Computed values

Formula	Space group	Functional	Result
Rb₂LiRhCl₆	P3̄m1	r2SCAN+rVV10	mean Bader charge (Rb) 0.88 e; mean Bader charge (Li) 0.90 e; mean Bader charge (Rh) 0.99 e; mean Bader charge (Cl) -0.61 e
C7H6MnN4O2	P21/c	r2SCAN+rVV10	mean Bader charge (Mn) 1.57 e; mean Bader charge (C) 0.27 e; mean Bader charge (O) -1.30 e; mean Bader charge (N) -0.51 e; mean Bader charge (H) 0.20 e
CuCo₄S₈	F4̄3m	DFT-r2SCAN	mean Bader charge (Cu) 0.62 e; mean Bader charge (Co) 0.77 e; mean Bader charge (S) -0.46 e
Rb₂SeBr₂Cl₄	I4/mmm	r2SCAN+rVV10	mean Bader charge (Rb) 0.88 e; mean Bader charge (Se) 1.14 e; mean Bader charge (Br) -0.41 e; mean Bader charge (Cl) -0.52 e
La₂NiRh₂	Cmce	DFT-r2SCAN	mean Bader charge (La) 1.32 e; mean Bader charge (Ni) -0.43 e; mean Bader charge (Rh) -1.11 e
Pd12Cu3Au	P4/mmm	DFT-r2SCAN	mean Bader charge (Pd) -0.07 e; mean Bader charge (Cu) 0.31 e; mean Bader charge (Au) -0.16 e
CuPd₂F₆	P4₂/mnm	r2SCAN+U	mean Bader charge (Cu) 1.45 e; mean Bader charge (Pd) 1.34 e; mean Bader charge (F) -0.69 e
CrNi₁₅Cu₄	P4/mmm	DFT-r2SCAN	mean Bader charge (Cr) 0.87 e; mean Bader charge (Ni) -0.07 e; mean Bader charge (Cu) 0.04 e